Simulation summary

* AgCuSn$_2$ (P$\bar{3}$m1): revPBE formation energy 0.1 eV/atom
* CrEu$_2$O$_6$Ta (Fm$\bar{3}$m): r2SCAN+U density 8.57 g/cm³, energy above competing phases 14 meV/atom, states at Fermi level 0.08 per eV per atom
* Ni$_2$SbSnTi$_2$ (01$\bar{1}$5) (R3m), no spin: r2SCAN+rVV10 surface energy 1.8 J/m2
* Mo$_3$Ni (Pm$\bar{3}$m): WC density of states within about 0.2 eV of the Fermi level 0.814 states/eV per atom, mean Fermi velocity 5.352 10⁵ m/s
* AlB2-type B$_2$Sc (P6/mmm): DFT (PBEsol) resistivity from phonons at 300 K (in the basal plane) 7.457 μΩ cm, resistivity from phonons at 300 K (along c) 8.711 μΩ cm, electron-phonon coupling constant λ 0.303, electrons' mean free path at 300 K 13.80 nm [experimental value: resistivity 55 μΩ cm (293 K, approximate, read from a figure), resistivity 55 μΩ cm]
* BaRe2O8 (I4/m): DFT (r2SCAN) density 4.14 g/cm³, energy above competing phases 13 meV/atom, cohesive energy 5.81 eV/atom [experimental value: BaRe2O8 (phase not stated): density 5.91 g/cm³]
* BaBiTl (P3m1): r2SCAN+rVV10 formation energy -0.8 eV/atom
* CsCuHfTe$_3$ (Cmcm): DFT (PBE) density 6.33 g/cm³, energy above competing phases -62 meV/atom, cohesive energy 3.76 eV/atom, states at Fermi level 0.07 per eV per atom